At the r2SCAN level, Li3CrU3S8 (#166) shows a sizes of spin moments (with spin-orbit coupling, Cr) of 2.98 μB, a sizes of spin moments (with spin-orbit coupling, U) of 2.15 μB and a net spin moment (with spin-orbit coupling) of 10.65 μB per formula unit.